Computed values

TaCaAsO6 in P-31c, trigonal / r2SCAN / Ca RMS displacement per axis at 298 K 0.088 Å / Ta RMS displacement per axis at 298 K 0.078 Å / As RMS displacement per axis at 298 K 0.067 Å / O RMS displacement per axis at 298 K 0.083 Å
SrAgScS3 in P21/m / r2SCAN / Ag RMS displacement per axis at 298 K 0.154 Å / Sr RMS displacement per axis at 298 K 0.109 Å / Sc RMS displacement per axis at 298 K 0.092 Å / S RMS displacement per axis at 298 K 0.100 Å
SrNiS2O8 in R-3, rhombohedral / r²SCAN+U / Sr RMS displacement per axis at 298 K 0.104 Å / Ni RMS displacement per axis at 298 K 0.077 Å / S RMS displacement per axis at 298 K 0.073 Å / O RMS displacement per axis at 298 K 0.096 Å
α-MoZnO4 / r2SCAN / Zn RMS displacement per axis at 298 K 0.093 Å / Mo RMS displacement per axis at 298 K 0.085 Å / O RMS displacement per axis at 298 K 0.123 Å
La6FeGe2S14 in P3 / r2SCAN / La RMS displacement per axis at 298 K 0.091 Å / Fe RMS displacement per axis at 298 K 0.112 Å / Ge RMS displacement per axis at 298 K 0.087 Å / S RMS displacement per axis at 298 K 0.097 Å
PtN2O6 in P2_1/c, monoclinic / r²SCAN+rVV10 / Pt RMS displacement per axis at 298 K 0.093 Å / N RMS displacement per axis at 298 K 0.103 Å / O RMS displacement per axis at 298 K 0.122 Å
Ni2MgO3 in Immm, orthorhombic / r²SCAN+U / Mg RMS displacement per axis at 298 K 0.065 Å / Ni RMS displacement per axis at 298 K 0.059 Å / O RMS displacement per axis at 298 K 0.065 Å
InCa3P3 in Pnma, orthorhombic / r2SCAN / Ca RMS displacement per axis at 298 K 0.103 Å / In RMS displacement per axis at 298 K 0.093 Å / P RMS displacement per axis at 298 K 0.095 Å
Fe4CaBaO7 in Cc, monoclinic / r²SCAN+U / Ba RMS displacement per axis at 298 K 0.129 Å / Ca RMS displacement per axis at 298 K 0.090 Å / Fe RMS displacement per axis at 298 K 0.095 Å / O RMS displacement per axis at 298 K 0.120 Å
NaErPO4F in C2/m, monoclinic / r2SCAN / Na RMS displacement per axis at 298 K 0.144 Å / Er RMS displacement per axis at 298 K 0.063 Å / P RMS displacement per axis at 298 K 0.063 Å / O RMS displacement per axis at 298 K 0.094 Å / F RMS displacement per axis at 298 K 0.099 Å
HgK4As2 in R-3m, rhombohedral / r²SCAN+rVV10 / K RMS displacement per axis at 298 K 0.177 Å / Hg RMS displacement per axis at 298 K 0.148 Å / As RMS displacement per axis at 298 K 0.150 Å
Y(CN2)F in P21/m / r2SCAN / Y RMS displacement per axis at 298 K 0.071 Å / C RMS displacement per axis at 298 K 0.079 Å / N RMS displacement per axis at 298 K 0.089 Å / F RMS displacement per axis at 298 K 0.092 Å
RbYTe2 in P63/mmc / r²SCAN+rVV10 / Rb RMS displacement per axis at 298 K 0.138 Å / Y RMS displacement per axis at 298 K 0.103 Å / Te RMS displacement per axis at 298 K 0.104 Å
GaMnLa2O6 in P2_1/c, monoclinic / r²SCAN+U / La RMS displacement per axis at 298 K 0.072 Å / Mn RMS displacement per axis at 298 K 0.060 Å / Ga RMS displacement per axis at 298 K 0.061 Å / O RMS displacement per axis at 298 K 0.084 Å
Ni2SrTeO6 in R3, rhombohedral / r²SCAN+U / Sr RMS displacement per axis at 298 K 0.085 Å / Ni RMS displacement per axis at 298 K 0.073 Å / Te RMS displacement per axis at 298 K 0.058 Å / O RMS displacement per axis at 298 K 0.082 Å
B20 MnSi / r2SCAN / Mn RMS displacement per axis at 298 K 0.060 Å / Si RMS displacement per axis at 298 K 0.070 Å
MnCo3La4O12 in P-1, triclinic / r²SCAN+U / La RMS displacement per axis at 298 K 0.072 Å / Co RMS displacement per axis at 298 K 0.059 Å / Mn RMS displacement per axis at 298 K 0.055 Å / O RMS displacement per axis at 298 K 0.086 Å
TaMnCu6Se8 in F-43m, cubic / r2SCAN / Cu RMS displacement per axis at 298 K 0.125 Å / Mn RMS displacement per axis at 298 K 0.101 Å / Ta RMS displacement per axis at 298 K 0.085 Å / Se RMS displacement per axis at 298 K 0.107 Å
Rh2LaP2 in P4/nmm, tetragonal / r2SCAN / La RMS displacement per axis at 298 K 0.068 Å / Rh RMS displacement per axis at 298 K 0.071 Å / P RMS displacement per axis at 298 K 0.072 Å
Be2Zn2K2Si3O11 in Imma, orthorhombic / r2SCAN / K RMS displacement per axis at 298 K 0.125 Å / Zn RMS displacement per axis at 298 K 0.085 Å / Be RMS displacement per axis at 298 K 0.082 Å / Si RMS displacement per axis at 298 K 0.067 Å / O RMS displacement per axis at 298 K 0.098 Å
BeHg2Te3 in Cmc2_1, orthorhombic / r²SCAN+rVV10 / Hg RMS displacement per axis at 298 K 0.174 Å / Be RMS displacement per axis at 298 K 0.124 Å / Te RMS displacement per axis at 298 K 0.124 Å